Computed values

r2SCAN meta-GGA run on ZnLi4As2 (R-3m) finished: unit-cell volume (hexagonal axes) = 414.2 Å³, number of atoms in the cell = 21
optB88-vdW run on MoSnS4 (Amm2) finished: unit-cell volume = 261.4 Å³, number of atoms in the cell = 12
r2SCAN meta-GGA run on Ta3Fe (Pm-3n) finished: unit-cell volume (8 atoms) = 128.6 Å³
r²SCAN+rVV10 run on Zn2GaO6N (Cm) finished: unit-cell volume = 472.0 Å³, number of formula units Z = 4
r²SCAN+rVV10 run on BaLaThCu3Sb4 (P1) finished: unit-cell volume = 488.8 Å³, number of formula units Z = 2
r2SCAN meta-GGA run on Al3CuNi2 (P-3m1) finished: unit-cell volume (Z = 1) = 72.42 Å³
PET-MAD-S 1.6 (machine-learned potential) run on Ta3AsP2 (Fdd2) finished: unit-cell volume = 779.1 Å³, number of formula units Z = 8
r²SCAN+rVV10 run on A15 niobium-tin (Pm-3n) finished: unit-cell volume (Z = 2) = 148.0 Å³, volume per atom = 18.50 Å³
PET-OMAD-S (machine-learned potential) run on half-Heusler MgPdSb (F-43m) finished: unit-cell volume = 246.1 Å³, number of atoms in the cell = 12
r2SCAN meta-GGA run on Au6Fr2Se3S (Cm) finished: unit-cell volume (24 atoms) = 767.8 Å³
Stillinger-Weber (force field) run on zinc-blende mercury telluride finished: unit-cell volume (8 atoms) = 269.6 Å³, volume per atom = 33.70 Å³
PBE+D3(BJ) run on Sb2SiO5 (Imm2) finished: unit-cell volume (16 atoms) = 242.8 Å³, volume per atom = 15.17 Å³
GFN1-xTB (tight binding) run on NbRu7 (Fm-3m) finished: unit-cell volume (Z = 4) = 458.6 Å³
DFT (PBEsol) run on ordered Sn0.9Si0.1 (R3m) finished: unit-cell volume (hexagonal axes, 30 atoms) = 998.9 Å³, volume per atom = 33.30 Å³
vdW-DF3-opt2 run on SnPbTeSe (R3m) finished: unit-cell volume (hexagonal axes) = 367.9 Å³, number of formula units Z = 3
DFT-LDA run on ordered Cd0.5Zn0.5Se (P3m1) finished: unit-cell volume (4 atoms) = 99.18 Å³
r2SCAN meta-GGA run on Sc2InN3 (Immm) finished: unit-cell volume (12 atoms) = 141.6 Å³, volume per atom = 11.80 Å³
r2SCAN meta-GGA run on FeB (iron monoboride) (I41/amd) finished: unit-cell volume = 130.6 Å³, number of formula units Z = 8
BEEF-vdW run on Heusler Cu2HfAl (Fm-3m) finished: unit-cell volume = 242.1 Å³, number of formula units Z = 4, volume per atom = 15.13 Å³
MACE-MPA-0 (machine-learned potential) run on Sn3PtS3Se3Te2 (Pm) (remark: doubtful: it relaxed to a cell whose proportions differ from the given one's by over 8%) finished: unit-cell volume = 347.9 Å³, number of atoms in the cell = 12
DFT (PBEsol) run on Cd3GeS3Te (Amm2) finished: unit-cell volume (16 atoms) = 404.8 Å³
r²SCAN+rVV10 run on Ru2KAs2 (I4/mmm) finished: unit-cell volume (Z = 2) = 210.3 Å³
DFT (PBEsol) run on Na3LaAs2 (C2/m) finished: unit-cell volume = 282.7 Å³, number of formula units Z = 2
DFT (PBE) run on Al3P2As (Imm2) finished: unit-cell volume (12 atoms) = 260.5 Å³
r2SCAN meta-GGA run on IrB (iridium monoboride) (P4/nmm) finished: unit-cell volume (Z = 2) = 42.72 Å³
PET-OMAD-S (machine-learned potential) run on hcp magnesium (P63/mmc) finished: unit-cell volume = 44.83 Å³, number of atoms in the cell = 2
r2SCAN meta-GGA run on Au4HfMg3 (P4/mmm) finished: unit-cell volume (Z = 1) = 143.9 Å³, volume per atom = 17.99 Å³
r2SCAN meta-GGA run on ZrGd3O (P-4m2) finished: unit-cell volume (Z = 1) = 118.2 Å³, volume per atom = 23.64 Å³
r2SCAN meta-GGA run on GaSc3N4 (Imm2) finished: unit-cell volume = 206.8 Å³, number of formula units Z = 2, volume per atom = 12.92 Å³
r2SCAN meta-GGA run on Li2Ga5 (P4/mmm) finished: unit-cell volume (Z = 1) = 115.4 Å³
MACE-MPA-0 (machine-learned potential) run on CaNiAg (Imma) finished: unit-cell volume = 228.0 Å³, number of atoms in the cell = 12
revPBE run on FeLiF3 (P213) finished: unit-cell volume (20 atoms) = 238.0 Å³